Calculated properties

Compound; Symmetry; Functional; Result
spinel manganese cobaltite; -; r2SCAN; "volume of the conventional unit cell 541.0 Å³; number of atoms in the cell 56"
LiLuMg18Se16S4; P3m1; r2SCAN; "unit cell volume 809.6 Å³; number of formula units Z 1; volume per atom 20.24 Å³"
Zn2SSe; #115; RPBE; cell volume (8 atoms) 179.9 Å³
Si3Sn2C; #150; PBEsol; cell volume V (Z = 2) 238.6 Å³
Co2Ni6Ir; #12; r2SCAN; conventional cell volume (18 atoms) 200.0 Å³
Na3NCl6; #2; r2SCAN; cell volume (20 atoms) 478.0 Å³
Ca3PbH2; #63; PET-MAD-S 1.6 (machine-learned potential); "conventional cell volume 535.2 Å³; number of atoms in the cell 24"
Au3AlCl6; #12; r2SCAN+rVV10; "unit cell volume 443.8 Å³; number of formula units Z 2"
Ca2PuF7; #71; r2SCAN; "unit-cell volume 260.8 Å³; number of formula units Z 2"
W2V2S5Te3; #6; r2SCAN+D3(BJ); "cell volume V 248.8 Å³; number of formula units Z 1; volume per atom 20.74 Å³"
cubic BaTiO3; Pm-3m; r2SCAN; "unit-cell volume (5 atoms) 63.70 Å³; volume per atom 12.74 Å³"
Nb4W2Si3Ge; Immm; PET-MAD-S 1.6 (machine-learned potential); "cell volume 616.5 Å³; number of atoms in the cell 40"
LiZnPTeSe3; P1; PBEsol; "cell volume 179.4 Å³; number of atoms in the cell 7"
α-germanium monotelluride; -; r2SCAN; "cell volume V (hexagonal axes) 167.9 Å³; number of atoms in the cell 6"
Pt2CuGa; #139; r2SCAN+SOC; unit cell volume (Z = 2) 111.3 Å³
celecoxib form III (C17H14F3N3O2S); -; r2SCAN+rVV10; "unit-cell volume 780.8 Å³; number of atoms in the cell 80"